{"compound": "Mg4Ta3NbN8", "space_group": "R-3m", "method": "DFT-r2SCAN", "zz component of the Ta electric-field-gradient tensor in its principal axis system [×10²¹ V/m²]": -7.35, "electric field gradient asymmetry η at the tantalum nucleus": 0.06, "magnitude of e²qQ/h at the Ta site [MHz]": 563, "maximum tantalum nuclear quadrupole resonance (NQR) frequency [MHz]": 121, "zz component of the Nb electric-field-gradient tensor in its principal axis system [×10²¹ V/m²]": -2.73, "electric field gradient asymmetry η at the niobium nucleus": 0.00}
{"compound": "Ir1 Li1 Sn4", "space_group": "I4/mcm", "method": "DFT-r2SCAN", "zz component of the Li electric-field-gradient tensor in its principal axis system [×10²¹ V/m²]": -0.16, "electric field gradient asymmetry η at the lithium nucleus": 0.00, "magnitude of e²qQ/h at the Li site [MHz]": 0.157, "maximum lithium nuclear quadrupole resonance (NQR) frequency [MHz]": 0.078, "zz component of the Sn electric-field-gradient tensor in its principal axis system [×10²¹ V/m²]": -7.06, "electric field gradient asymmetry η at the tin nucleus": 0.88}
{"compound": "Sc4ZnSnN2", "space_group": "P-6m2", "method": "DFT-r2SCAN", "zz component of the Zn electric-field-gradient tensor in its principal axis system [×10²¹ V/m²]": -10.1, "electric field gradient asymmetry η at the zinc nucleus": 0.00, "magnitude of e²qQ/h at the Zn site [MHz]": 29.7, "maximum zinc nuclear quadrupole resonance (NQR) frequency [MHz]": 8.90, "zz component of the Sn electric-field-gradient tensor in its principal axis system [×10²¹ V/m²]": -32.6, "electric field gradient asymmetry η at the tin nucleus": 0.00}
{"compound": "Cs3AcTa2O8", "space_group": "P-3m1", "method": "DFT-r2SCAN", "zz component of the Ac electric-field-gradient tensor in its principal axis system [×10²¹ V/m²]": -9.47, "electric field gradient asymmetry η at the actinium nucleus": 0.00, "zz component of the Ta electric-field-gradient tensor in its principal axis system [×10²¹ V/m²]": -4.64, "electric field gradient asymmetry η at the tantalum nucleus": 0.00, "magnitude of e²qQ/h at the Ta site [MHz]": 356, "maximum tantalum nuclear quadrupole resonance (NQR) frequency [MHz]": 76.2}
{"compound": "C1 Sc2 Si2 W2", "space_group": "C2/m", "method": "DFT-r2SCAN", "zz component of the Si electric-field-gradient tensor in its principal axis system [×10²¹ V/m²]": 2.93, "electric field gradient asymmetry η at the silicon nucleus": 0.58, "zz component of the C electric-field-gradient tensor in its principal axis system [×10²¹ V/m²]": -3.42, "electric field gradient asymmetry η at the carbon nucleus": 0.38}
{"compound": "C3 Ge3 Nb4 Zr2", "space_group": "C2/c", "method": "DFT-r2SCAN", "zz component of the Zr electric-field-gradient tensor in its principal axis system [×10²¹ V/m²]": -1.30, "electric field gradient asymmetry η at the zirconium nucleus": 0.84, "magnitude of e²qQ/h at the Zr site [MHz]": 5.53, "maximum zirconium nuclear quadrupole resonance (NQR) frequency [MHz]": 1.50}
{"compound": "Nb2PtN", "space_group": "Cmcm", "method": "DFT-r2SCAN", "zz component of the N electric-field-gradient tensor in its principal axis system [×10²¹ V/m²]": -0.71, "electric field gradient asymmetry η at the nitrogen nucleus": 0.05, "magnitude of e²qQ/h at the N site [MHz]": 0.351, "maximum nitrogen nuclear quadrupole resonance (NQR) frequency [MHz]": 0.268}
{"compound": "Cs2 In1 P1", "space_group": "Amm2", "method": "r²SCAN+rVV10", "zz component of the In electric-field-gradient tensor in its principal axis system [×10²¹ V/m²]": 31.7, "electric field gradient asymmetry η at the indium nucleus": 0.28, "magnitude of e²qQ/h at the In site [MHz]": 591, "maximum indium nuclear quadrupole resonance (NQR) frequency [MHz]": 97.8, "zz component of the P electric-field-gradient tensor in its principal axis system [×10²¹ V/m²]": -1.77, "electric field gradient asymmetry η at the phosphorus nucleus": 0.17}
{"compound": "BaAg2GaSe4", "space_group": "I222", "method": "r²SCAN+rVV10", "zz component of the Ag electric-field-gradient tensor in its principal axis system [×10²¹ V/m²]": -7.69, "electric field gradient asymmetry η at the silver nucleus": 0.97, "zz component of the Ba electric-field-gradient tensor in its principal axis system [×10²¹ V/m²]": -2.21, "electric field gradient asymmetry η at the barium nucleus": 0.20, "magnitude of e²qQ/h at the Ba site [MHz]": 12.6, "maximum barium nuclear quadrupole resonance (NQR) frequency [MHz]": 6.34}
{"compound": "Y2Rh4Pt2B", "space_group": "I4/mmm", "method": "DFT-r2SCAN", "zz component of the Y electric-field-gradient tensor in its principal axis system [×10²¹ V/m²]": 1.02, "electric field gradient asymmetry η at the yttrium nucleus": 0.00, "zz component of the B electric-field-gradient tensor in its principal axis system [×10²¹ V/m²]": 0.16, "electric field gradient asymmetry η at the boron nucleus": 0.00}
{"compound": "Ba4 O6 Zr1", "space_group": "R-3c", "method": "DFT-r2SCAN", "zz component of the Zr electric-field-gradient tensor in its principal axis system [×10²¹ V/m²]": -0.172, "electric field gradient asymmetry η at the zirconium nucleus": 0.00, "magnitude of e²qQ/h at the Zr site [MHz]": 0.731, "maximum zirconium nuclear quadrupole resonance (NQR) frequency [MHz]": 0.219, "zz component of the O electric-field-gradient tensor in its principal axis system [×10²¹ V/m²]": 1.06, "electric field gradient asymmetry η at the oxygen nucleus": 0.79}
{"compound": "Al10 Nb1", "space_group": "Fd-3m", "method": "DFT-r2SCAN", "zz component of the Nb electric-field-gradient tensor in its principal axis system [×10²¹ V/m²]": -5.90, "electric field gradient asymmetry η at the niobium nucleus": 0.00, "magnitude of e²qQ/h at the Nb site [MHz]": 45.7, "maximum niobium nuclear quadrupole resonance (NQR) frequency [MHz]": 7.61}
{"compound": "Ga4SnSb2Se", "space_group": "I-42m", "method": "r²SCAN+rVV10", "zz component of the Sb electric-field-gradient tensor in its principal axis system [×10²¹ V/m²]": 2.27, "electric field gradient asymmetry η at the antimony nucleus": 0.00, "magnitude of e²qQ/h at the Sb site [MHz]": 29.7, "maximum antimony nuclear quadrupole resonance (NQR) frequency [MHz]": 8.92, "zz component of the Se electric-field-gradient tensor in its principal axis system [×10²¹ V/m²]": 0.83, "electric field gradient asymmetry η at the selenium nucleus": 0.00}
{"compound": "Bi1 Co1 Pt5", "space_group": "P4/mmm", "method": "DFT-r2SCAN", "zz component of the Co electric-field-gradient tensor in its principal axis system [×10²¹ V/m²]": -3.32, "electric field gradient asymmetry η at the cobalt nucleus": 0.00, "magnitude of e²qQ/h at the Co site [MHz]": 33.7, "maximum cobalt nuclear quadrupole resonance (NQR) frequency [MHz]": 7.21, "zz component of the Bi electric-field-gradient tensor in its principal axis system [×10²¹ V/m²]": -14.7, "electric field gradient asymmetry η at the bismuth nucleus": 0.00}
{"compound": "C1 Dy2 Fe2 Si2", "space_group": "C2/m", "method": "DFT-r2SCAN", "zz component of the Fe electric-field-gradient tensor in its principal axis system [×10²¹ V/m²]": -2.79, "electric field gradient asymmetry η at the iron nucleus": 0.53, "zz component of the Si electric-field-gradient tensor in its principal axis system [×10²¹ V/m²]": 3.83, "electric field gradient asymmetry η at the silicon nucleus": 0.69, "zz component of the C electric-field-gradient tensor in its principal axis system [×10²¹ V/m²]": -2.82, "electric field gradient asymmetry η at the carbon nucleus": 0.45}
{"compound": "Ba2FePtO6", "space_group": "Fm-3m", "method": "r²SCAN+U", "zz component of the Ba electric-field-gradient tensor in its principal axis system [×10²¹ V/m²]": 0.00, "zz component of the Fe electric-field-gradient tensor in its principal axis system [×10²¹ V/m²]": 0.00, "zz component of the Pt electric-field-gradient tensor in its principal axis system [×10²¹ V/m²]": 0.00, "zz component of the O electric-field-gradient tensor in its principal axis system [×10²¹ V/m²]": 13.4, "electric field gradient asymmetry η at the oxygen nucleus": 0.00, "magnitude of e²qQ/h at the O site [MHz]": 8.32}
{"compound": "La2Ni4CuB4", "space_group": "C2/m", "method": "DFT-r2SCAN", "zz component of the La electric-field-gradient tensor in its principal axis system [×10²¹ V/m²]": -7.02, "electric field gradient asymmetry η at the lanthanum nucleus": 0.28, "magnitude of e²qQ/h at the La site [MHz]": 35.0, "maximum lanthanum nuclear quadrupole resonance (NQR) frequency [MHz]": 7.43, "zz component of the Ni electric-field-gradient tensor in its principal axis system [×10²¹ V/m²]": -2.81, "electric field gradient asymmetry η at the nickel nucleus": 0.09}
{"compound": "C26H30Cl2F2N4O2Pd", "space_group": "P-1", "method": "r²SCAN+rVV10", "zz component of the O electric-field-gradient tensor in its principal axis system [×10²¹ V/m²]": -15.6, "electric field gradient asymmetry η at the oxygen nucleus": 0.08, "magnitude of e²qQ/h at the O site [MHz]": 9.69, "maximum oxygen nuclear quadrupole resonance (NQR) frequency [MHz]": 2.90, "zz component of the Cl electric-field-gradient tensor in its principal axis system [×10²¹ V/m²]": 19.4, "electric field gradient asymmetry η at the chlorine nucleus": 0.28}
{"compound": "Cu2 Hf1 S4 Zn1", "space_group": "I-42m", "method": "DFT-r2SCAN", "zz component of the S electric-field-gradient tensor in its principal axis system [×10²¹ V/m²]": -2.78, "electric field gradient asymmetry η at the sulfur nucleus": 0.99, "magnitude of e²qQ/h at the S site [MHz]": 4.67, "maximum sulfur nuclear quadrupole resonance (NQR) frequency [MHz]": 2.69}
{"compound": "Ag1 Ba1 Bi1 Se3", "space_group": "P21/m", "method": "r²SCAN+rVV10", "zz component of the Bi electric-field-gradient tensor in its principal axis system [×10²¹ V/m²]": -10.8, "electric field gradient asymmetry η at the bismuth nucleus": 0.10, "magnitude of e²qQ/h at the Bi site [MHz]": 110, "maximum bismuth nuclear quadrupole resonance (NQR) frequency [MHz]": 18.4}
{"compound": "AgAu4Zn2", "space_group": "I4/mmm", "method": "DFT-r2SCAN", "zz component of the Ag electric-field-gradient tensor in its principal axis system [×10²¹ V/m²]": -6.19, "electric field gradient asymmetry η at the silver nucleus": 0.00, "zz component of the Zn electric-field-gradient tensor in its principal axis system [×10²¹ V/m²]": 4.06, "electric field gradient asymmetry η at the zinc nucleus": 0.17, "magnitude of e²qQ/h at the Zn site [MHz]": 12.0, "maximum zinc nuclear quadrupole resonance (NQR) frequency [MHz]": 3.57}
{"compound": "Pd1 Y3 Zn8", "space_group": "R3m", "method": "DFT-r2SCAN", "zz component of the Pd electric-field-gradient tensor in its principal axis system [×10²¹ V/m²]": 2.80, "electric field gradient asymmetry η at the palladium nucleus": 0.00, "magnitude of e²qQ/h at the Pd site [MHz]": 44.6, "maximum palladium nuclear quadrupole resonance (NQR) frequency [MHz]": 13.4}
{"compound": "As2 Mg2 Pd3", "space_group": "C2/m", "method": "DFT-r2SCAN", "zz component of the Mg electric-field-gradient tensor in its principal axis system [×10²¹ V/m²]": 0.89, "electric field gradient asymmetry η at the magnesium nucleus": 0.06, "magnitude of e²qQ/h at the Mg site [MHz]": 4.27, "maximum magnesium nuclear quadrupole resonance (NQR) frequency [MHz]": 1.28, "zz component of the As electric-field-gradient tensor in its principal axis system [×10²¹ V/m²]": -5.26, "electric field gradient asymmetry η at the arsenic nucleus": 0.99}
{"compound": "Au1 Ga1 La2 Se5", "space_group": "Cmc21", "method": "r²SCAN+rVV10", "zz component of the Ga electric-field-gradient tensor in its principal axis system [×10²¹ V/m²]": -4.07, "electric field gradient asymmetry η at the gallium nucleus": 0.85, "magnitude of e²qQ/h at the Ga site [MHz]": 16.8, "maximum gallium nuclear quadrupole resonance (NQR) frequency [MHz]": 9.37}
{"compound": "TaFeGa", "space_group": "Imma", "method": "DFT-r2SCAN", "zz component of the Ta electric-field-gradient tensor in its principal axis system [×10²¹ V/m²]": 8.51, "electric field gradient asymmetry η at the tantalum nucleus": 0.54, "magnitude of e²qQ/h at the Ta site [MHz]": 652, "maximum tantalum nuclear quadrupole resonance (NQR) frequency [MHz]": 136, "zz component of the Fe electric-field-gradient tensor in its principal axis system [×10²¹ V/m²]": -3.14, "electric field gradient asymmetry η at the iron nucleus": 0.14}
{"compound": "Cl7 Cs1 Sn2 Tl2", "space_group": "Imm2", "method": "r²SCAN+rVV10", "zz component of the Cs electric-field-gradient tensor in its principal axis system [×10²¹ V/m²]": -4.53, "electric field gradient asymmetry η at the cesium nucleus": 0.39, "magnitude of e²qQ/h at the Cs site [MHz]": 0.375, "maximum cesium nuclear quadrupole resonance (NQR) frequency [MHz]": 0.079, "zz component of the Tl electric-field-gradient tensor in its principal axis system [×10²¹ V/m²]": 7.09, "electric field gradient asymmetry η at the thallium nucleus": 0.78}
{"compound": "Ge1 La2 Pt7 Rh1", "space_group": "Amm2", "method": "DFT-r2SCAN", "zz component of the Ge electric-field-gradient tensor in its principal axis system [×10²¹ V/m²]": -5.28, "electric field gradient asymmetry η at the germanium nucleus": 0.39, "magnitude of e²qQ/h at the Ge site [MHz]": 25.0, "maximum germanium nuclear quadrupole resonance (NQR) frequency [MHz]": 4.12}
{"compound": "C1 Te1 Zr3", "space_group": "Cmcm", "method": "DFT-r2SCAN", "zz component of the C electric-field-gradient tensor in its principal axis system [×10²¹ V/m²]": -0.51, "electric field gradient asymmetry η at the carbon nucleus": 0.19, "zz component of the Te electric-field-gradient tensor in its principal axis system [×10²¹ V/m²]": -11.6, "electric field gradient asymmetry η at the tellurium nucleus": 0.13}
{"compound": "Ru2 Ta3 V1", "space_group": "Cmmm", "method": "DFT-r2SCAN", "zz component of the V electric-field-gradient tensor in its principal axis system [×10²¹ V/m²]": 1.43, "electric field gradient asymmetry η at the vanadium nucleus": 0.00, "magnitude of e²qQ/h at the V site [MHz]": 1.79, "maximum vanadium nuclear quadrupole resonance (NQR) frequency [MHz]": 0.385}
{"compound": "Ca1 Pd1 Pt2 Si2", "space_group": "P-3m1", "method": "DFT-r2SCAN", "zz component of the Ca electric-field-gradient tensor in its principal axis system [×10²¹ V/m²]": -0.73, "electric field gradient asymmetry η at the calcium nucleus": 0.00, "magnitude of e²qQ/h at the Ca site [MHz]": 0.719, "maximum calcium nuclear quadrupole resonance (NQR) frequency [MHz]": 0.154, "zz component of the Pd electric-field-gradient tensor in its principal axis system [×10²¹ V/m²]": 2.60, "electric field gradient asymmetry η at the palladium nucleus": 0.00}
{"compound": "Ba4 Bi1 S2", "space_group": "Cmcm", "method": "r²SCAN+rVV10", "zz component of the Bi electric-field-gradient tensor in its principal axis system [×10²¹ V/m²]": -31.1, "electric field gradient asymmetry η at the bismuth nucleus": 0.46, "magnitude of e²qQ/h at the Bi site [MHz]": 317, "maximum bismuth nuclear quadrupole resonance (NQR) frequency [MHz]": 52.0, "zz component of the S electric-field-gradient tensor in its principal axis system [×10²¹ V/m²]": 0.92, "electric field gradient asymmetry η at the sulfur nucleus": 0.63}
{"compound": "CaIn3", "space_group": "I4/mmm", "method": "DFT-r2SCAN", "zz component of the Ca electric-field-gradient tensor in its principal axis system [×10²¹ V/m²]": 0.30, "electric field gradient asymmetry η at the calcium nucleus": 0.00, "magnitude of e²qQ/h at the Ca site [MHz]": 0.295, "maximum calcium nuclear quadrupole resonance (NQR) frequency [MHz]": 0.063}